{"compound": "orthorhombic VTiBiO₆", "space_group": "P2₁2₁2, #18", "method": "r²SCAN", "unit-cell volume (Z = 2) [Å³]": 218.3, "volume per atom [Å³]": 12.13}
{"compound": "ZnVF6", "space_group": "C2/m", "method": "r2SCAN+U", "unit-cell volume [Å³]": 209.0, "number of formula units Z": 2}
{"compound": "triclinic Au₂BaTe₂S₆", "space_group": "P1̄, #2", "method": "r2SCAN+rVV10", "unit-cell volume (Z = 1) [Å³]": 335.8}
{"compound": "AgAlS2", "space_group": "P42/m", "method": "PBEsol+D3(BJ)", "remark": "doubtful: it relaxed to a cell whose proportions differ from the given one's by over 8%", "unit-cell volume (8 atoms) [Å³]": 183.5}